Simulation summary

Cl$_2$GdLaO$_2$ (P4mm, no. 99); r2SCAN meta-GGA; ΔE$_f$ -3.4 eV atom⁻¹
As$_3$GeSi$_2$ (C2/m, no. 12); HSE06 + spin-orbit coupling; Seebeck coefficient at zero doping and 600 K with 1/τ(E) ∝ DOS(E) -364 μV K⁻¹; Seebeck coefficient at zero doping and 900 K with 1/τ(E) ∝ DOS(E) -87 μV K⁻¹
IrMn$_2$ (Cmcm, no. 63); r2SCAN meta-GGA; phonon free energy F$_{ph}$(50 K) 33 meV atom⁻¹; phonon free energy F$_{ph}$(100 K) 30 meV atom⁻¹; phonon free energy F$_{ph}$(200 K) 13 meV atom⁻¹; phonon free energy F$_{ph}$(298 K) -15 meV atom⁻¹; phonon free energy F$_{ph}$(600 K) -142 meV atom⁻¹; phonon free energy F$_{ph}$(1000 K) -370 meV atom⁻¹
Co$_3$In$_2$Zn (P4/mmm, no. 123); r2SCAN meta-GGA; D(E$_F$) 0.34 per eV per atom